Calculated properties

r2SCAN predicts that FeRbS₂ [C2/c] has a unit cell volume of 433.8 Å³, a number of atoms in the cell of 16 and a volume per atom of 27.11 Å³.
r2SCAN predicts that GaCu₂Y₂ [Cmmm] has a cell volume of 199.2 Å³, a number of formula units Z of 2 and a volume per atom of 19.92 Å³.
r2SCAN gives MoTi [Pm-3m] a unit cell volume of 31.45 Å³ and a number of atoms in the cell of 2.
r2SCAN gives CdZnI₄ [P222₁] a conventional cell volume of 495.3 Å³, a number of formula units Z of 2 and a volume per atom of 41.28 Å³.
HSE06 predicts that K2NiF4-type Rb2MgF4 [I4/mmm] has a unit cell volume (14 atoms) of 231.8 Å³.
PBEsol gives ZrCa₂O₄ [Pbam] a unit-cell volume of 182.0 Å³ and a number of formula units Z of 2.
r²SCAN+rVV10 gives C₈H₈N₂OS [P-1] a cell volume (Z = 2) of 373.6 Å³.
Stillinger-Weber (force field) predicts that Zn₃HgSe₃Te [P3m1] has a volume of the unit cell of 201.3 Å³, a number of atoms in the cell of 8 and a volume per atom of 25.16 Å³.
GFN1-xTB (tight binding) gives diamond-cubic Ge [Fd-3m] a volume of the conventional unit cell of 195.1 Å³ and a number of atoms in the cell of 8.
r²SCAN+rVV10 predicts that Zn₃CdSe₄ [I-42m] has a unit cell volume of 380.6 Å³ and a number of formula units Z of 2.
PET-OMat-S (machine-learned potential) gives Al₂Cu₃Ti₅ [P3m1] a cell volume V (Z = 1) of 153.9 Å³.
r²SCAN+rVV10 gives Ir2Si3 [P63/mmc] a conventional cell volume (10 atoms) of 151.1 Å³ and a volume per atom of 15.11 Å³.
LDA predicts that HfMgF₆ [Fm-3m] has a volume of the conventional unit cell of 482.1 Å³ and a number of formula units Z of 4.
r2SCAN gives AlAsO₄ [P3₁21] a unit cell volume of 247.1 Å³ and a number of atoms in the cell of 18.
r²SCAN+U predicts that Sn₂MnF₆ [Pnnm] has a unit cell volume (18 atoms) of 311.9 Å³.
PBEsol gives SnNiBa [P2₁3] a conventional cell volume of 321.9 Å³ and a number of atoms in the cell of 12.